Nb5Fe in Cmmm
functional: MACE-MPA-0 (machine-learned potential)
lowest Γ-point phonon frequency excluding acoustic modes (imaginary reported as negative): 145.5 cm⁻¹

Ba7Ga(BO3)6 in R-3
functional: DFT-HSE06
calculated energy gap for one spin direction: 6.22 eV

KAtF2 in R-3m
functional: DFT-r2SCAN
n-type DOS effective mass: 0.87 m0
N_C (300 K): 2e+19 cm^-3
energy separation to the next conduction band: 3.04 eV
m_h: 1.8 m0
hole density-of-states effective mass: 4.3 m0
valence band effective density of states N_v at 300 K: 2.3e+20 cm^-3

PtAu2AgIn2 in R3m, at 6 GPa
functional: BLYP
DOS within ~0.2 eV of E_F: 0.366 states/eV per atom

tetragonal ZrO2 (001) with a SiO2 (110) (I-42d) overlayer
functional: r2SCAN+rVV10
work per unit area to separate the interface into two free surfaces: 2.95 J/m2
shortest distance across the interface: 1.64 Å
interfacial dipole shift: 1.49 eV

ZrAgZn2 in Cmcm
functional: DFT-HSE06
volume: 17.4 A^3/atom

Zr4Rh3Ir in I4/mmm
functional: DFT-r2SCAN
imaginary dielectric function ε_2 (interband only) at 0.5 eV: 71
imaginary dielectric function ε_2 (interband only) at 0.75 eV: 38
imaginary dielectric function ε_2 (interband only) at 1 eV: 26
imaginary dielectric function ε_2 (interband only) at 1.25 eV: 18
imaginary dielectric function ε_2 (interband only) at 1.5 eV: 12
imaginary dielectric function ε_2 (interband only) at 2 eV: 9.6

Cs3TlF4 in R3m
functional: G0W0+BSE
binding energy E_bind of the lowest momentum-direct exciton: 1.615 eV
energy of the first bright exciton: 5.695 eV
real part of the complex refractive index at 589 nm with excitonic effects: 1.663